Simulation summary

BEEF-vdW predicts that Ti2InS [R3m, No. 160] has a unit cell volume (hexagonal axes, 12 atoms) of 216.4 Å³.
SevenNet-0 (machine-learned potential) predicts that SiGe [Ama2] has a cell volume V of 349.3 Å³ and a number of atoms in the cell of 16.
r2SCAN meta-GGA predicts that Hf5Al4 [P6_3/mcm, No. 193] has a unit-cell volume of 344.0 Å³ and a number of formula units Z of 2.
r2SCAN meta-GGA gives Cd2SeS [P-4m2] a cell volume of 108.2 Å³ and a number of formula units Z of 1.